Simulation summary

Crystal & Method & Remark & Work of separation [J/m²] \\
\hline
cubic yttrium antimonide (100) on a rhombohedral Sr$_{3}$P$_{2}$O$_{8}$(01$\bar{1}$2) substrate & r2SCAN+rVV10 & this method failed a lab check: work of separation & 0.73 \\